Simulation summary

When Ti$_{2}$MnSi$_{2}$ [Immm, #71] is calculated with r2SCAN, the ρλ product along the least favorable axis is 50.9 ×10⁻¹⁶ Ω m².

We ran r2SCAN on La$_{4}$Pd$_{3}$Zn [Pmm2, #25] and found that its ρλ product along the least favorable axis is 28.7 ×10⁻¹⁶ Ω m².

We ran r2SCAN on Ti$_{4}$SiB [P4/mcc, #124] and found that its ρλ product along the least favorable axis is 16.3 ×10⁻¹⁶ Ω m².

We ran r2SCAN on Pd$_{5}$In [C2/m, #12] and found that its ρλ product along the least favorable axis is 14.7 ×10⁻¹⁶ Ω m².

When BaAsTeO$_{6}$ [P312, #149] is calculated with r2SCAN, the ρλ product along the least favorable axis is 477 ×10⁻¹⁶ Ω m² and the degree of transport spin polarisation is -43 %.

We ran r2SCAN on Zr2Ta4C3P3 [C2/c] and found that its ρλ product along the least favorable axis is 26.0 ×10⁻¹⁶ Ω m².

When TaVCo [Amm2, #38] is calculated with r2SCAN, the ρλ product along the least favorable axis is 29.5 ×10⁻¹⁶ Ω m².

We ran r2SCAN on PrPdSi [P2$_{1}$/c, #14] and found that its ρλ product along the least favorable axis is 78.8 ×10⁻¹⁶ Ω m².

We ran r2SCAN on La$_{2}$Si$_{3}$ [Cmcm, #63] and found that its ρλ product along the least favorable axis is 44.0 ×10⁻¹⁶ Ω m² and its degree of transport spin polarisation is 1 %.

When BaNi2Si2 [Cmcm] is calculated with r2SCAN, the ρλ product along the least favorable axis is 27.0 ×10⁻¹⁶ Ω m².

We ran r2SCAN on YScRuO6 [P-31c] and found that its ρλ product along the least favorable axis is 65.7 ×10⁻¹⁶ Ω m² and its degree of transport spin polarisation is 100 %.

When YMgAl4 [P-3m1] is calculated with r2SCAN, the ρλ product along the least favorable axis is 21.6 ×10⁻¹⁶ Ω m².

When MgZr2N3 [Pnma] is calculated with r2SCAN, the ρλ product along the least favorable axis is 24.9 ×10⁻¹⁶ Ω m².

We ran r2SCAN on Ba$_{2}$Au$_{5}$Sn$_{3}$ [Ibam, #72] and found that its ρλ product along the least favorable axis is 35.4 ×10⁻¹⁶ Ω m².

We ran r2SCAN on La$_{2}$NiAu$_{3}$Ga$_{4}$ [P$\bar{4}$m2, #115] and found that its ρλ product along the least favorable axis is 39.4 ×10⁻¹⁶ Ω m².

We ran r2SCAN on VAlAsO [P4/nmm, #129] and found that its ρλ product along the least favorable axis is 48.3 ×10⁻¹⁶ Ω m².